First-principles data

At the DFT-r2SCAN level, LaPtGa₆ (space group #123) (remark: metallic, and in good metals electrons carry most of the heat) shows an electronic thermal conductivity from the Wiedemann–Franz law at 300 K of 33 W/m·K, a K/G of 2.66, a compressional wave velocity of 4.14 km/s, a transverse sound velocity of 2.07 km/s, an average sound velocity of 2.33 km/s, a Debye temperature θ_D of 260 K and a κ_L,min of 0.65 W/m·K.

According to DFT-r2SCAN, La₂IrIn₈ (space group #123) (remark: metallic, and in good metals electrons carry most of the heat) has an electronic thermal conductivity from the Wiedemann–Franz law at 300 K of 33 W/m·K, a K/G of 1.79, a compressional wave velocity of 3.76 km/s, a transverse sound velocity of 2.13 km/s, an average sound velocity of 2.37 km/s, a Debye temperature θ_D of 240 K and a κ_L,min of 0.52 W/m·K.